Compound	Space group	System	Method	Remark	Computed band gap [eV]
Au4AgIn	C2/m	+1.6% uniaxial strain along [001], other dimensions held	HSE06	-	0.00
TaAg	P4/nmm, #129	keeping the TaPd lattice	WC	-	0.00
AlPOSe3	P1	-	r²SCAN	-	2.33
Cs3Ce2TbS6	C2/m	-	r²SCAN+rVV10	4f levels left out	0.68